[PBEsol+D3(BJ)] 3C-SiC in F-43m, No. 216: unit cell volume (Z = 4) = 81.25 Å³
[GGA-PBE] As2 Ba1 Sr1 in P212121, No. 19: unit cell volume = 565.8 Å³, number of formula units Z = 4